Computed values

1. Ti3Co5Al2 (P4/mmm): DFT (PBEsol) conventional cell volume (10 atoms) 121.9 Å³, volume per atom 12.19 Å³
2. SrPb4Se5 (Immm): PET-MAD-S 1.6 (machine-learned potential) unit cell volume 596.0 Å³, number of atoms in the cell 20
3. NiS (P42/mmc): PET-OMAD-S (machine-learned potential) unit cell volume 60.45 Å³, number of atoms in the cell 4
4. PtSbTe (Pmn21): vdW-DF-cx unit cell volume 151.0 Å³, number of formula units Z 2
5. ZrTiSi (P-62m): r2SCAN meta-GGA unit-cell volume 158.4 Å³, number of atoms in the cell 9
6. Y2Zr (C2/m): r2SCAN meta-GGA cell volume (Z = 4) 354.6 Å³, volume per atom 29.55 Å³
7. GeTeO4 (Cmmm): DFT (PBEsol) unit cell volume (12 atoms) 142.7 Å³
8. Ba6RhAg2As (P21/c): r2SCAN meta-GGA volume of the unit cell (20 atoms) 832.8 Å³
9. cubic perovskite PbHfO3: r2SCAN meta-GGA unit cell volume 69.86 Å³, number of atoms in the cell 5
10. GeW2O6 (P42/mnm): r2SCAN meta-GGA unit cell volume 189.4 Å³, number of atoms in the cell 18
11. Sr2MnCrO6 (P-1): r2SCAN meta-GGA unit-cell volume 232.2 Å³, number of formula units Z 2, volume per atom 11.61 Å³
12. LiSrCaMg2AlN4 (C2/m): r2SCAN meta-GGA volume of the unit cell (Z = 8) 1027 Å³, volume per atom 12.84 Å³
13. WSnSe4 (Pmn21): DFT-LDA unit cell volume (12 atoms) 280.4 Å³, volume per atom 23.37 Å³
14. KScNb2O6 (P4/mmm): r2SCAN meta-GGA volume of the unit cell (10 atoms) 125.8 Å³, volume per atom 12.58 Å³
15. Ca4Mn4Sn3Ge (I4mm): MACE-MPA-0 (machine-learned potential) (remark: not the ground state) unit-cell volume (24 atoms) 585.9 Å³
16. Gd2RuO5 (C2/m): r2SCAN meta-GGA conventional cell volume 437.4 Å³, number of formula units Z 4
17. Ta6Fe5Co (Immm): r2SCAN meta-GGA unit cell volume (24 atoms) 344.6 Å³
18. Ti2N2O (Fmmm): SCAN+rVV10 unit cell volume 280.9 Å³, number of formula units Z 4
19. MnFeNi2 (Pmm2): DFT (PBEsol) unit cell volume 127.6 Å³, number of atoms in the cell 12
20. W4GaAlC2 (P-6m2): DFT (PBEsol) cell volume V 104.7 Å³, number of formula units Z 1
21. Cd3STe2 (I-4m2): DFT (PBE) volume of the unit cell 392.7 Å³, number of atoms in the cell 12
22. TiMoN2 (P-3m1): DFT-LDA unit cell volume 37.93 Å³, number of atoms in the cell 4
23. zinc-blende CdS: DFT (PBE) conventional cell volume 209.3 Å³, number of atoms in the cell 8
24. Lu2MoWN6 (R3): DFT (PBEsol) volume of the conventional unit cell (hexagonal axes, 30 atoms) 356.0 Å³
25. MnNiP2S6 (C2): DFT-LDA volume of the conventional unit cell 344.5 Å³, number of atoms in the cell 20, volume per atom 17.22 Å³
26. As6O6S2 (P-1): r2SCAN meta-GGA cell volume 299.0 Å³, number of atoms in the cell 14
27. S (P3121): rev-vdW-DF2 unit cell volume (3 atoms) 71.55 Å³, volume per atom 23.85 Å³
28. Sc3Rh2Zn (P4/mmm): DFT-LDA unit-cell volume (Z = 1) 97.80 Å³
29. Tl2Ga2SeTe3 (Cmcm): DFT (PBE) cell volume (32 atoms) 1001 Å³
30. LaLuAl2O6 (I-42m): AM05 unit cell volume (Z = 2) 205.5 Å³
31. HfV3O9 (Cc): r²SCANh volume of the conventional unit cell 868.9 Å³, number of formula units Z 4, volume per atom 16.71 Å³
32. Ag2LiSbSe4 (I-42m): rMS-RPBEl cell volume 449.6 Å³, number of atoms in the cell 16